Computed values

According to r2SCAN+D4, NbSeCl (space group C2/m) has a formation energy per atom of -1.2 eV/atom. According to r2SCAN, PbPdF6 (space group R-3m) has a density of 6.63 g/cm³ and an atomisation energy per atom of 3.46 eV/atom. According to PBE, the Rh(111)-supported Cu3Ag overlayer (strain −1%) has a d-band centre (εd) of -2.20 eV, a minimum energy change for swapping with a second-layer atom of 0.49 eV, an oxygen reduction overpotential of 1.53 V and a HER overpotential of 0.11 V. At the PBEsol level, ZrMoNb2N4 (space group P-6m2) shows a bulk resistivity at room temperature of 51 μΩ-cm.